DFT results

Calculations on SrSn5Te6 in C2/m with PET-OMat-S (machine-learned potential) yield a unit-cell volume (Z = 2) of 817.1 Å³.

With SCAN, we obtain for AlGa3P4 in P-43m a volume of the unit cell of 164.1 Å³ and a number of formula units Z of 1.

Calculations on TiPd2Zn in I4/mmm with PBEsol yield a unit cell volume of 114.0 Å³ and a number of formula units Z of 2.

With LDA, we obtain for La2Se2Po in C2/m a cell volume V (10 atoms) of 319.6 Å³ and a volume per atom of 31.96 Å³.

Calculations on ClBr in P21/c with rVV10 yield a unit-cell volume (8 atoms) of 237.9 Å³.

Calculations on BaSc31Se32 in P4/mmm with r2SCAN yield a volume of the conventional unit cell (64 atoms) of 1331 Å³.

With r2SCAN, we obtain for Zr4W3Mo3Re2 in R-3m a cell volume (hexagonal axes) of 653.0 Å³, a number of atoms in the cell of 36 and a volume per atom of 18.14 Å³.

Calculations on kesterite Cu2CdGeSe4 in I-4 with SOGGA yield a cell volume of 359.7 Å³ and a number of atoms in the cell of 16.

With MS2, we obtain for LaIr3 in R-3m a conventional cell volume (hexagonal axes) of 650.9 Å³, a number of formula units Z of 9 and a volume per atom of 18.08 Å³.

Calculations on Ca2GaIn in Amm2 with PET-OMAD-S (machine-learned potential) yield a volume of the conventional unit cell of 216.9 Å³ and a number of formula units Z of 2.

With PBEsol, we obtain for Ba4RhAg3 in R-3m a volume of the conventional unit cell (hexagonal axes, Z = 3) of 713.3 Å³.

With r²SCAN+rVV10, we obtain for InTeI in P2_1/c a volume of the conventional unit cell of 467.9 Å³ and a number of atoms in the cell of 12.

With r2SCAN, we obtain for CaZn4 in I4/mmm a unit cell volume (10 atoms) of 184.8 Å³ and a volume per atom of 18.48 Å³.

Calculations on USbAsO6 in Cm with rVV10+U yield a unit cell volume (Z = 2) of 269.6 Å³.

Calculations on Rb3CuO3 in Cmcm with r2SCAN yield a cell volume (28 atoms) of 600.0 Å³.

Calculations on Au4InSn2Sb in Pmm2 with r2SCAN yield a volume of the unit cell of 176.0 Å³ and a number of formula units Z of 1.

Calculations on Lu3Cu3Ga8 in Immm with r2SCAN yield a volume of the conventional unit cell of 466.5 Å³, a number of atoms in the cell of 28 and a volume per atom of 16.66 Å³.

Calculations on AlTcSi23O47 in P1 with r2SCAN yield a cell volume (Z = 1) of 926.6 Å³.

Calculations on Hg2SO4 in P2/c with MACE-MPA-0+D3(BJ) (machine-learned potential) yield a unit-cell volume (14 atoms) of 242.9 Å³.

With CAM-B3LYP+SOC, we obtain for BaCaSn in Pnma a unit cell volume (Z = 4) of 459.0 Å³.

Calculations on Ca3IrO5 in P-1 with r²SCAN+rVV10 yield a volume of the conventional unit cell of 232.7 Å³ and a number of atoms in the cell of 18.

Calculations on ordered Ge0.75Si0.25O2 in C2/m with PBE yield a unit-cell volume (48 atoms) of 446.5 Å³.

With r2SCAN, we obtain for GdCoGe3 in I4mm a unit cell volume of 176.1 Å³, a number of formula units Z of 2 and a volume per atom of 17.61 Å³.

With r2SCAN, we obtain for PdZr8As4Te8 in R-3m a volume of the unit cell (hexagonal axes) of 1594 Å³ and a number of atoms in the cell of 63.